Computed values

With r2SCAN+rVV10 with HSE06 band edges, we obtain for an Al-on-Hg antisite defect in AgAlHg2Te4 (space group I-42m, No. 121) a transition level ε(0/+) measured from the VBM of 0.96 eV and a donor ionization energy (0/+) of 0.00 eV.